DFT results

We ran r2SCAN with HSE06 band edges on a N_O center in Dion–Jacobson layered perovskite Ta₃Ba₂CsO₁₀ (lattice site 2e (0, 0.5, 0.5), growth environment where the defect forms most readily) (remark: further charges may be stable) and found that its formation energy in the 0 charge state with the Fermi level at the valence band maximum is 2.22 eV and its formation energy in the -1 charge state with the Fermi level at the valence band maximum is 3.71 eV.
When a Mg_Y center in spinel MgY₂Se₄ (at the chemical potential limit most favorable to the defect) is calculated with r2SCAN+rVV10 with HSE06 band edges (remark: further charges may be stable), the formation energy in the +1 charge state with the Fermi level at the valence band maximum is 1.68 eV, the formation energy in the 0 charge state with the Fermi level at the valence band maximum is 1.32 eV and the formation energy in the -1 charge state with the Fermi level at the valence band maximum is 1.75 eV.
When a Hᵢ center in carlfriesite (CaTe₃O₈) (at the chemical potential limit most favorable to the defect) is calculated with r2SCAN with HSE06 band edges (remark: further charges may be stable), the formation energy in the +1 charge state with the Fermi level at the valence band maximum is -1.48 eV and the formation energy in the -1 charge state with the Fermi level at the valence band maximum is 3.82 eV.
When a La_Hg center in HgNa₂O₂ [I4/mmm, #139] (at the chemical potential limit most favorable to the defect) is calculated with r2SCAN with HSE06 band edges (remark: further charges may be stable), the formation energy in the -1 charge state with the Fermi level at the valence band maximum is 5.84 eV.